DFT results

According to PET-MAD-S 1.6 (machine-learned potential), Tl3SbTe3 (#160) has a unit cell volume (hexagonal axes, Z = 3) of 782.0 Å³.
At the r2SCAN+rVV10 level, PrRh2IrB2 (#191) shows a volume of the conventional unit cell of 243.7 Å³ and a number of formula units Z of 3.
At the r2SCANh level, defect chalcopyrite ZnGa2S4 (I-4) shows a conventional cell volume of 292.7 Å³, a number of atoms in the cell of 14 and a volume per atom of 20.91 Å³.
According to EAM (force field), ZrTaMo4 (#65) has a cell volume of 201.2 Å³ and a number of atoms in the cell of 12.
According to r2SCAN, Ca2Cu2Ga3 (#12) has a volume of the conventional unit cell (14 atoms) of 266.6 Å³ and a volume per atom of 19.04 Å³.
According to PET-OMat-S (machine-learned potential), La2PdNiSb2 (#187) has a cell volume (Z = 1) of 148.7 Å³ and a volume per atom of 24.79 Å³.
According to SG4, PdGa7 (#225) has a unit-cell volume of 522.1 Å³ and a number of atoms in the cell of 32.
At the MACE-MPA-0 (machine-learned potential) level, Nb3Mo13 (#221) shows a conventional cell volume (16 atoms) of 258.1 Å³.
At the r2SCAN level, Ta3Al2C2 (#166) shows a cell volume (hexagonal axes) of 294.2 Å³, a number of formula units Z of 3 and a volume per atom of 14.01 Å³.
According to PBEsol, V6InSn (#200) has a unit cell volume (8 atoms) of 118.0 Å³.
According to PET-MAD-S 1.6 (machine-learned potential), MgScCuP2 (P3m1) has a cell volume V (5 atoms) of 88.19 Å³.
According to PBEsol, CeSb5 (#12) has a cell volume of 315.0 Å³ and a number of formula units Z of 2.
At the PBEsol level, Y4HfZr3O14 (#166) shows a unit-cell volume (hexagonal axes, 66 atoms) of 845.9 Å³.
According to PBE, RuNiAl3 (I4mm) has a conventional cell volume (Z = 2) of 133.9 Å³.
At the AM05 level, Rb2NbBr6 (#225) shows a unit cell volume (36 atoms) of 1209 Å³.
At the r2SCAN level, ScNbCS (#160) shows a cell volume (hexagonal axes, Z = 3) of 172.6 Å³.
At the MS2 level, antifluorite Mg2Sn (#225) shows a unit cell volume of 309.1 Å³ and a number of formula units Z of 4.
According to HSE06, Rb5CuBiAs (R3m) has a volume of the unit cell (hexagonal axes, Z = 3) of 941.1 Å³.
At the r2SCAN level, Y3BC3 (P4/mmm) shows a conventional cell volume of 107.0 Å³, a number of atoms in the cell of 7 and a volume per atom of 15.28 Å³.
At the r2SCAN+SOC level, Li2AgAl (#216) shows a volume of the conventional unit cell (Z = 4) of 246.6 Å³.
According to SevenNet-0 (machine-learned potential), PdIn (#194) has a unit cell volume of 82.58 Å³ and a number of formula units Z of 2.
At the SevenNet-0 (machine-learned potential) level, LuScO3 (#10) shows a volume of the unit cell of 120.2 Å³ and a number of formula units Z of 2.
At the PBEsol level, VPt (#123) shows a conventional cell volume (2 atoms) of 27.55 Å³.
According to PBEsol, Sc3RhCo2Ge3 (#38) has a cell volume V (18 atoms) of 272.9 Å³ and a volume per atom of 15.16 Å³.
At the r2SCAN level, ZrMn3 (#166) shows a unit cell volume (hexagonal axes, 36 atoms) of 577.1 Å³ and a volume per atom of 16.03 Å³.
According to LDA, CaY2AlO (#123) has a unit cell volume (5 atoms) of 100.4 Å³.
According to vdW-DF3-opt2, BaCu2O3 (#65) has a volume of the unit cell of 179.8 Å³, a number of formula units Z of 2 and a volume per atom of 14.98 Å³.
According to SCAN, ZrTiMoN3 (#149) has a unit-cell volume of 127.8 Å³ and a number of formula units Z of 2.
According to r2SCAN+U, YbTiF6 (#2) has a volume of the unit cell of 131.2 Å³ and a number of atoms in the cell of 8.
At the PBEsol level, α-NaAlO2 (#166) shows a cell volume V (hexagonal axes) of 113.7 Å³, a number of atoms in the cell of 12 and a volume per atom of 9.475 Å³.
At the LDA level, ZrS2 (R-3m) shows a volume of the conventional unit cell (hexagonal axes, 9 atoms) of 196.0 Å³ and a volume per atom of 21.78 Å³.
According to EAM (force field), W (Pm-3n) has a volume of the unit cell (8 atoms) of 122.0 Å³.